Simulation summary

orthorhombic Ca2 Cl1 O4 V1 (Pbcm), vanadium vacancy | DD-RSH-CAM (remark: further charges may be stable) | (-/2-) level relative to the valence band maximum 4.33 eV | (-/2-) level's depth below the conduction band minimum 2.47 eV | (2-/3-) level relative to the valence band maximum 5.08 eV | (2-/3-) level's depth below the conduction band minimum 1.72 eV | (3-/4-) level relative to the valence band maximum 5.40 eV | (3-/4-) level's depth below the conduction band minimum 1.40 eV
rhombohedral Cd1 Ga1 P1 S1 (R3m), substitutional Mg impurity at the Ga site | r2SCAN with HSE06 band edges | (0/-) level relative to the valence band maximum 0.06 eV | (0/-) level's depth below the conduction band minimum 2.07 eV